Simulation summary

## Sc4SbSe2S (P2/m)
DFT-r2SCAN results
L*: 61
a* value: 4
CIELAB b*: 2
C*_ab: 5

## rhombohedral BaRh2In (R-3m)
DFT-HSE06 results
computed band gap: 0.00 eV

## hexagonal Zr6NiGa2 (P-62m)
DFT-r2SCAN results
formation enthalpy: -0.44 eV/atom

## tetragonal NiPt3Zn2 (P4/mmm)
DFT-r2SCAN results
abs(m_spin) on Ni (SOC): 0.96 Bohr magnetons

## LiBH3 (C2/m)
DFT-r2SCAN results
electron effective mass perpendicular to the ab plane: 0.47 mₑ
electron effective mass along b: 0.58 mₑ
effective mass of electrons along the crystallographic a axis: 1.0 mₑ

## triclinic CaCr2F12 (P-1)
r²SCAN+U+rVV10 results
single-layer total magnetization: 2 μB per formula unit
vertical distance between the top and bottom atoms of a layer: 7.47 Å
interlayer distance in the bulk crystal: 8.29 Å
shortest interlayer contact: 2.74 Å

## orthorhombic MgCdZnHgTe4 (Pmm2), -2% uniaxial strain along [010]
DFT-r2SCAN results
computed minimum vertical band gap: 1.001 eV

## tetragonal Mg3Ni4Al (P4/mmm)
DFT-r2SCAN results
shear modulus G: 57.7 GPa
Young's modulus of elasticity: 147 GPa
lateral contraction ratio ν: 0.28
density: 5.26 g/cm3
modulus of hydrostatic compression: 110 GPa
elastic anisotropy index Aᵁ: 1.8

## olivine-type Ca2GeO4 (101) on a hexagonal MoTe2 (0001) substrate
r²SCAN+rVV10 with HSE06 band edges results
valence band offset ΔE_v (positive if lower in MoTe2): -1.16 eV
conduction band offset ΔE_c (positive if lower in MoTe2): 3.08 eV

## tetragonal La12ZnSn3 (P4/mmm)
DFT-r2SCAN results
mean atomic volume: 31.8 Å³ per atom

## rhombohedral Rb3CeBi3S8 (R-3m)
r²SCAN + spin-orbit coupling results
hole-band spin splitting: 0.00 meV
α (VB spin splitting): 0.00 eV Å
SOC-induced conduction-band spin splitting: 0.00 meV
spin-splitting parameter α of the conduction band: 0.00 eV Å

## V2WMn3 (P4/mmm)
DFT-r2SCAN results
average interband dielectric loss factor ε″ over the 800–2500 nm band: 34

## monoclinic Fr2Pu3S6 (C2/m)
r²SCAN+rVV10 results
EFG V_zz (Fr): -31.9 ×10²¹ V/m²
electric field gradient asymmetry η at the francium nucleus: 0.00

## tetragonal Mg2YPd3 (P4/mmm)
DFT-r2SCAN results
mean atomic volume: 17.7 Å³ per atom

## triclinic C16H20CoN14S2 (P-1)
r²SCAN+rVV10 results
B/G: 2.59
longitudinal wave velocity: 3.96 km s⁻¹
v_t: 2.00 km s⁻¹
Debye velocity: 2.24 km s⁻¹
Debye characteristic temperature: 309 K
theoretical minimum κ_L: 0.95 W/(m·K)

## Sc4RhPd3 (P4/mmm), (110) surface, 9.1 Å film
PET-MAD-S 1.6 (machine-learned potential) results
specific surface energy: 1.38 J/m²

## orthorhombic YS2 (Pnma)
r²SCAN shifted to the HSE06 gap results
computed blueshift of the absorption onset from the bandgap: 1.73 eV
photon energy hν at the 10 per micron onset of direct absorption: 2.94 eV
α_dir(589 nm): 0.00 per μm
ideal solar cell efficiency for a 0.5 μm thick absorber with direct absorption only: 2.6 %

## monoclinic Cu3In2GaTe6 (C2)
DFT-HSE06 results
formation enthalpy: -0.43 eV/atom

## trigonal Zn5Se4S (P3m1)
r²SCAN + spin-orbit coupling results
intrinsic σ/τ along the a axis at 900 K: 4.7e-05 ×10¹⁸ per Ω m s

## hexagonal MgNiAl9 (P63/mmc)
DFT-r2SCAN results
Ni–Al nearest-neighbor distance: 2.42 Å
Mg–Al nearest-neighbor distance: 3.18 Å

## monoclinic KI2Br6 (C2/c)
r²SCAN+rVV10 results
Drude plasma energy ħΩ_p: 2.25 eV
root mean square (RMS) electron velocity on the Fermi surface: 5.10 ×10⁵ m/s
resistivity–mean free path product (ρλ): 52.1 ×10⁻¹⁶ Ω m²
min. plasma freq.: 0.09 eV
largest intraband plasma frequency: 3.79 eV
ρλ product along the best axis: 18.6 ×10⁻¹⁶ Ω m²

## rhombohedral CaPd2Pt (R-3m)
DFT-r2SCAN results
EFG V_zz (Pd): -6.16 ×10²¹ V/m²
electric field gradient asymmetry η at the palladium nucleus: 0.39
Pd quadrupolar coupling magnitude: 98.3 MHz
highest Pd NQR frequency: 28.7 MHz

## tetragonal TaRu4Al3 (P4/mmm)
DFT-PBEsol results
lowest q = 0 optical phonon frequency ν_opt (minus sign if imaginary): 131.5 cm⁻¹
ρ_ph(300 K) in the ab plane: 11.44 micro-ohm cm
c-axis electron-phonon resistivity at 300 K: 11.48 micro-ohm cm
λ_ep: 0.229
conduction-electron mean free path at 300 K: 11.98 nm

## cubic Rb2LiSbBr6 (Fm-3m)
r²SCAN+rVV10 results
EFG V_zz (Rb): 0.00 ×10²¹ V/m²
EFG V_zz (Li): 0.00 ×10²¹ V/m²
EFG V_zz (Sb): 0.00 ×10²¹ V/m²
EFG V_zz (Br): 24.5 ×10²¹ V/m²
electric field gradient asymmetry η at the bromine nucleus: 0.00
Br quadrupolar coupling magnitude: 183 MHz